Computed values

- pabstite (BaSnSi3O9), silicon monovacancy (V_Si): r²SCAN with HSE06 band edges ZPL energy for hole capture by the -2 charge state 3.09 eV, relaxation energy E_rel (hole capture, initial charge -2) 1.39 eV, mean energy of the phonons coupled to hole capture by a centre of charge -2 38 meV, lower bound on the Huang–Rhys factor S for hole capture in charge state -2 36.4, classical barrier for nonradiative hole capture in charge state -2 0.51 eV, emission peak energy for radiative hole capture in charge state -2 1.69 eV
- CaMg2N2 (space group P-3m1), cobalt incorporated on the magnesium sublattice (Co_Mg): r²SCAN with HSE06 band edges zero-phonon line (ZPL) for electron capture at q = +1 2.41 eV, Franck-Condon shift d_FC for capture of an electron by a center of charge +1 0.99 eV, mean phonon energy ħω for electron capture at q = +1 50 meV, Huang–Rhys factor S (lower bound, electron capture, q = +1) 19.6, free-to-bound emission peak (radiative electron capture, initial q = +1) 1.43 eV
- ordered AlAs0.5P0.5 (space group P-4m2), arsenic antisite on the aluminum site (As_Al): r²SCAN with HSE06 band edges ZPL energy for hole capture by the 0 charge state 1.17 eV, relaxation energy E_rel (hole capture, initial charge 0) 0.15 eV, mean energy of the phonons coupled to hole capture by a centre of charge 0 39 meV, lower bound on the Huang–Rhys factor S for hole capture in charge state 0 3.8, classical barrier for nonradiative hole capture in charge state 0 1.73 eV, emission peak energy for radiative hole capture in charge state 0 1.02 eV
- LiGaSi2O6 clinopyroxene (space group C2/c), silicon antisite on the gallium site (Si_Ga): r²SCAN with HSE06 band edges (remark: further charges may be stable; The perfect crystal gains by a distortion that a defect or a carrier set off in another calculation, so it is probably unstable at 0 K, and these numbers are for the undistorted form) ZPL energy for hole capture by the 0 charge state 5.38 eV, relaxation energy E_rel (hole capture, initial charge 0) 1.90 eV, mean energy of the phonons coupled to hole capture by a centre of charge 0 66 meV, lower bound on the Huang–Rhys factor S for hole capture in charge state 0 28.7, classical barrier for nonradiative hole capture in charge state 0 1.59 eV, emission peak energy for radiative hole capture in charge state 0 3.48 eV
- ordered MgSe0.75S0.25 (space group Pmn2_1), nitrogen incorporated on the sulfur sublattice (N_S): r²SCAN+rVV10 with HSE06 band edges zero-phonon line (ZPL) for electron capture at q = 0 3.06 eV, Franck-Condon shift d_FC for capture of an electron by a center of charge 0 0.50 eV, mean phonon energy ħω for electron capture at q = 0 42 meV, Huang–Rhys factor S (lower bound, electron capture, q = 0) 12.0, classical electron capture barrier for charge state 0 3.29 eV, free-to-bound emission peak (radiative electron capture, initial q = 0) 2.56 eV
- Sr2BiScO6 (space group P2_1/c), manganese incorporated on the scandium sublattice (Mn_Sc): r²SCAN with HSE06 band edges (remark: further charges may be stable) ZPL energy for hole capture by the 0 charge state 2.36 eV, relaxation energy E_rel (hole capture, initial charge 0) 0.66 eV, mean energy of the phonons coupled to hole capture by a centre of charge 0 67 meV, lower bound on the Huang–Rhys factor S for hole capture in charge state 0 9.8, emission peak energy for radiative hole capture in charge state 0 1.70 eV
- Ca2SnO4 (space group Pbam), calcium antisite on the tin site (Ca_Sn): r²SCAN with HSE06 band edges zero-phonon line (ZPL) for electron capture at q = -1 2.39 eV, Franck-Condon shift d_FC for capture of an electron by a center of charge -1 0.80 eV, mean phonon energy ħω for electron capture at q = -1 56 meV, Huang–Rhys factor S (lower bound, electron capture, q = -1) 14.4, classical electron capture barrier for charge state -1 0.79 eV, free-to-bound emission peak (radiative electron capture, initial q = -1) 1.59 eV
- 4H-SiC, scandium incorporated on the carbon sublattice (Sc_C), site 2b at 1/3 2/3 0.44: DD-RSH-CAM (remark: further charges may be stable) ZPL energy for hole capture by the -1 charge state 3.05 eV, relaxation energy E_rel (hole capture, initial charge -1) 0.43 eV, mean energy of the phonons coupled to hole capture by a centre of charge -1 48 meV, lower bound on the Huang–Rhys factor S for hole capture in charge state -1 9.1, classical barrier for nonradiative hole capture in charge state -1 3.96 eV, emission peak energy for radiative hole capture in charge state -1 2.62 eV
- MgSe2O5 (space group Pbcn), oxygen monovacancy (V_O), site 8d at 0.19 0.21 0.16: r²SCAN with HSE06 band edges (remark: further charges may be stable) zero-phonon line (ZPL) for electron capture at q = +1 2.73 eV, Franck-Condon shift d_FC for capture of an electron by a center of charge +1 0.78 eV, mean phonon energy ħω for electron capture at q = +1 69 meV, Huang–Rhys factor S (lower bound, electron capture, q = +1) 11.3, classical electron capture barrier for charge state +1 1.21 eV, free-to-bound emission peak (radiative electron capture, initial q = +1) 1.95 eV
- h-BN (space group P63/mmc), Ni on B's site: HSE06 zero-phonon line (ZPL) for electron capture at q = 0 3.06 eV, Franck-Condon shift d_FC for capture of an electron by a center of charge 0 0.41 eV, mean phonon energy ħω for electron capture at q = 0 127 meV, classical electron capture barrier for charge state 0 4.31 eV, free-to-bound emission peak (radiative electron capture, initial q = 0) 2.66 eV, FWHM at 300 K of the luminescence from electron capture by a centre of charge 0 0.54 eV
- MoSeS (space group P-3m1), Mo vacancy: r²SCAN+rVV10 with HSE06 band edges ZPL energy for hole capture by the -2 charge state 0.86 eV, relaxation energy E_rel (hole capture, initial charge -2) 0.09 eV, mean energy of the phonons coupled to hole capture by a centre of charge -2 18 meV, lower bound on the Huang–Rhys factor S for hole capture in charge state -2 5.1, classical barrier for nonradiative hole capture in charge state -2 1.56 eV, emission peak energy for radiative hole capture in charge state -2 0.76 eV
- Mg2GaPN4 (space group Pmn21), interstitial N: r²SCAN with HSE06 band edges ZPL energy for hole capture by the -1 charge state 2.16 eV, relaxation energy E_rel (hole capture, initial charge -1) 0.93 eV, mean energy of the phonons coupled to hole capture by a centre of charge -1 84 meV, lower bound on the Huang–Rhys factor S for hole capture in charge state -1 11.0, classical barrier for nonradiative hole capture in charge state -1 0.41 eV, emission peak energy for radiative hole capture in charge state -1 1.23 eV
- NdEr3S6 (space group P2_1/m), terbium incorporated on the neodymium sublattice (Tb_Nd): r²SCAN with HSE06 band edges zero-phonon line (ZPL) for electron capture at q = +2 1.47 eV
- Mg3N2 (space group Ia-3), silicon incorporated on the nitrogen sublattice (Si_N), site 8a at 0 0 0: r²SCAN with HSE06 band edges (remark: further charges may be stable) ZPL energy for hole capture by the -1 charge state 2.18 eV, relaxation energy E_rel (hole capture, initial charge -1) 0.49 eV, mean energy of the phonons coupled to hole capture by a centre of charge -1 61 meV, lower bound on the Huang–Rhys factor S for hole capture in charge state -1 8.0, classical barrier for nonradiative hole capture in charge state -1 1.47 eV, emission peak energy for radiative hole capture in charge state -1 1.69 eV
- alpha-Si3N4, phosphorus incorporated on the nitrogen sublattice (P_N), site 6c at 0.0 0.69 0.04: r²SCAN with HSE06 band edges ZPL energy for hole capture by the -2 charge state 4.67 eV, relaxation energy E_rel (hole capture, initial charge -2) 1.46 eV, mean energy of the phonons coupled to hole capture by a centre of charge -2 82 meV, classical barrier for nonradiative hole capture in charge state -2 1.78 eV, emission peak energy for radiative hole capture in charge state -2 3.22 eV, emission bandwidth at 300 K for hole capture by a center of charge -2 0.85 eV
- ordered Hf0.5Zr0.5O2 (space group Cmmm), aluminum incorporated on the zirconium sublattice (Al_Zr): DD-RSH-CAM zero-phonon line (ZPL) for electron capture at q = 0 4.65 eV, Franck-Condon shift d_FC for capture of an electron by a center of charge 0 1.74 eV, mean phonon energy ħω for electron capture at q = 0 51 meV, Huang–Rhys factor S (lower bound, electron capture, q = 0) 33.8, classical electron capture barrier for charge state 0 1.22 eV, free-to-bound emission peak (radiative electron capture, initial q = 0) 2.91 eV
- Lu2WO6 (space group P2_12_12_1), lutetium monovacancy (V_Lu), site 4a at 0.01 0.1 0.47: r²SCAN with HSE06 band edges (remark: further charges may be stable) zero-phonon line (ZPL) for electron capture at q = -2 2.93 eV, Franck-Condon shift d_FC for capture of an electron by a center of charge -2 1.30 eV, mean phonon energy ħω for electron capture at q = -2 51 meV, Huang–Rhys factor S (lower bound, electron capture, q = -2) 25.5, classical electron capture barrier for charge state -2 0.51 eV, free-to-bound emission peak (radiative electron capture, initial q = -2) 1.63 eV
- monoclinic HfO2 (space group P2_1/c), carbon at an interstitial site (C_i): r²SCAN with HSE06 band edges (remark: further charges may be stable) ZPL energy for hole capture by the +1 charge state 3.30 eV, relaxation energy E_rel (hole capture, initial charge +1) 1.52 eV, emission peak energy for radiative hole capture in charge state +1 1.78 eV, emission bandwidth at 300 K for hole capture by a center of charge +1 0.84 eV
- ordered AgCd0.5Zn1.5GaS4 (space group P1), gallium monovacancy (V_Ga), site 1a at 0.49 0.34 1.0: r²SCAN with HSE06 band edges zero-phonon line (ZPL) for electron capture at q = 0 1.60 eV, Franck-Condon shift d_FC for capture of an electron by a center of charge 0 0.19 eV, free-to-bound emission peak (radiative electron capture, initial q = 0) 1.42 eV, FWHM at 300 K of the luminescence from electron capture by a centre of charge 0 0.23 eV
- 2H-YCuO2 (space group P63/mmc), interstitial Y: r²SCAN with HSE06 band edges ZPL energy for hole capture by the +1 charge state 2.03 eV, relaxation energy E_rel (hole capture, initial charge +1) 0.38 eV, mean energy of the phonons coupled to hole capture by a centre of charge +1 52 meV, lower bound on the Huang–Rhys factor S for hole capture in charge state +1 7.3, classical barrier for nonradiative hole capture in charge state +1 1.76 eV, emission peak energy for radiative hole capture in charge state +1 1.64 eV
- TlAgTe (space group Pnma), fluorine incorporated on the tellurium sublattice (F_Te): r²SCAN+rVV10 with HSE06 band edges ZPL energy for hole capture by the 0 charge state 0.86 eV, relaxation energy E_rel (hole capture, initial charge 0) 0.16 eV, emission peak energy for radiative hole capture in charge state 0 0.70 eV, emission bandwidth at 300 K for hole capture by a center of charge 0 0.22 eV
- M-type LuTaO4, titanium incorporated on the tantalum sublattice (Ti_Ta): r²SCAN with HSE06 band edges zero-phonon line (ZPL) for electron capture at q = 0 4.69 eV, Franck-Condon shift d_FC for capture of an electron by a center of charge 0 1.19 eV, mean phonon energy ħω for electron capture at q = 0 53 meV, Huang–Rhys factor S (lower bound, electron capture, q = 0) 22.4, classical electron capture barrier for charge state 0 2.57 eV, free-to-bound emission peak (radiative electron capture, initial q = 0) 3.50 eV
- Li5La5Si4N12 (space group P-4b2), lithium antisite on the lanthanum site (Li_La), site 2d at 0 0.5 0.5: r²SCAN with HSE06 band edges (remark: further charges may be stable) zero-phonon line (ZPL) for electron capture at q = -1 2.49 eV, mean phonon energy ħω for electron capture at q = -1 66 meV, free-to-bound emission peak (radiative electron capture, initial q = -1) 1.87 eV
- bismuthinite (Bi2S3), bismuth antisite on the sulfur site (Bi_S), site 4c at 0.21 0.25 0.31: r²SCAN+rVV10 with HSE06 band edges (remark: further charges may be stable) ZPL energy for hole capture by the -1 charge state 1.19 eV, relaxation energy E_rel (hole capture, initial charge -1) 0.33 eV, mean energy of the phonons coupled to hole capture by a centre of charge -1 18 meV, lower bound on the Huang–Rhys factor S for hole capture in charge state -1 18.5, classical barrier for nonradiative hole capture in charge state -1 0.57 eV, emission peak energy for radiative hole capture in charge state -1 0.86 eV
- C (space group Fd-3m), interstitial Mg: r²SCAN with HSE06 band edges (remark: further charges may be stable) zero-phonon line (ZPL) for electron capture at q = +2 3.04 eV, Franck-Condon shift d_FC for capture of an electron by a center of charge +2 1.22 eV, mean phonon energy ħω for electron capture at q = +2 48 meV, Huang–Rhys factor S (lower bound, electron capture, q = +2) 25.3, classical electron capture barrier for charge state +2 0.67 eV, free-to-bound emission peak (radiative electron capture, initial q = +2) 1.82 eV
- ordered Mg0.5Hg0.25Cd0.25S (space group I-42m), cadmium monovacancy (V_Cd): r²SCAN with HSE06 band edges (remark: further charges may be stable) zero-phonon line (ZPL) for electron capture at q = -1 1.12 eV, Franck-Condon shift d_FC for capture of an electron by a center of charge -1 0.62 eV, mean phonon energy ħω for electron capture at q = -1 27 meV, Huang–Rhys factor S (lower bound, electron capture, q = -1) 22.5, classical electron capture barrier for charge state -1 0.10 eV, free-to-bound emission peak (radiative electron capture, initial q = -1) 0.50 eV
- ZnInGaO4 (space group R3m), titanium incorporated on the zinc sublattice (Ti_Zn): DD-RSH-CAM (remark: further charges may be stable) ZPL energy for hole capture by the +1 charge state 3.76 eV, relaxation energy E_rel (hole capture, initial charge +1) 1.44 eV, mean energy of the phonons coupled to hole capture by a centre of charge +1 74 meV, lower bound on the Huang–Rhys factor S for hole capture in charge state +1 19.7
- ordered BaSe0.8S0.2 (space group Immm), barium monovacancy (V_Ba), site 2a at 0 0 0: r²SCAN+rVV10 with HSE06 band edges (remark: further charges may be stable) zero-phonon line (ZPL) for electron capture at q = -1 2.01 eV, Franck-Condon shift d_FC for capture of an electron by a center of charge -1 0.40 eV, mean phonon energy ħω for electron capture at q = -1 16 meV, Huang–Rhys factor S (lower bound, electron capture, q = -1) 24.3, classical electron capture barrier for charge state -1 1.63 eV, free-to-bound emission peak (radiative electron capture, initial q = -1) 1.61 eV
- tetragonal perovskite BaTiO3, chromium at an interstitial site (Cr_i): DD-RSH-CAM (remark: By its imaginary polar vibration the perfect crystal would distort at 0 K, and these numbers are for the undistorted form) zero-phonon line (ZPL) for electron capture at q = +3 2.43 eV, Franck-Condon shift d_FC for capture of an electron by a center of charge +3 1.11 eV, mean phonon energy ħω for electron capture at q = +3 83 meV, Huang–Rhys factor S (lower bound, electron capture, q = +3) 13.4, classical electron capture barrier for charge state +3 0.40 eV, free-to-bound emission peak (radiative electron capture, initial q = +3) 1.33 eV
- cubic ZnIn2S4 (space group Fd-3m), indium self-interstitial (In_i): r²SCAN with HSE06 band edges (remark: further charges may be stable) ZPL energy for hole capture by the +2 charge state 1.40 eV, relaxation energy E_rel (hole capture, initial charge +2) 0.31 eV, mean energy of the phonons coupled to hole capture by a centre of charge +2 35 meV, lower bound on the Huang–Rhys factor S for hole capture in charge state +2 8.9, classical barrier for nonradiative hole capture in charge state +2 0.94 eV, emission peak energy for radiative hole capture in charge state +2 1.08 eV
- cubic perovskite SrSiO3, silicon monovacancy (V_Si): r²SCAN with HSE06 band edges zero-phonon line (ZPL) for electron capture at q = -3 2.72 eV, Franck-Condon shift d_FC for capture of an electron by a center of charge -3 0.96 eV, mean phonon energy ħω for electron capture at q = -3 73 meV, Huang–Rhys factor S (lower bound, electron capture, q = -3) 13.0, classical electron capture barrier for charge state -3 0.82 eV, free-to-bound emission peak (radiative electron capture, initial q = -3) 1.77 eV
- CaMg(AsO4)F (space group C2/c), Mg vacancy: r²SCAN with HSE06 band edges zero-phonon line (ZPL) for electron capture at q = -1 3.89 eV, Franck-Condon shift d_FC for capture of an electron by a center of charge -1 1.46 eV, mean phonon energy ħω for electron capture at q = -1 63 meV, Huang–Rhys factor S (lower bound, electron capture, q = -1) 23.1, classical electron capture barrier for charge state -1 1.02 eV, free-to-bound emission peak (radiative electron capture, initial q = -1) 2.44 eV